DFT results

Q: What does HSE06 give for LiCd$_{2}$InTe$_{4}$ (Pmn2$_{1}$, orthorhombic)?
A: The E$_{hull}$ (compound itself excluded from the hull) is 2 meV per atom.

Task: estimate the r²SCAN+U result for nickel orthotitanate (Ni$_{2}$TiO$_{4}$) (Fd$\bar{3}$m, cubic).
Answer: E$_{hull}$ (compound itself excluded from the hull) 3 meV per atom

Q: What does r²SCAN+rVV10 give for CsAsS6 (Pmn21)?
A: The E$_{hull}$ (compound itself excluded from the hull) is 31 meV per atom.

Task: estimate the r²SCAN result for Ga$_{11}$Ti$_{2}$V$_{11}$O$_{48}$ (P1, triclinic).
Answer: E$_{hull}$ (compound itself excluded from the hull) 38 meV per atom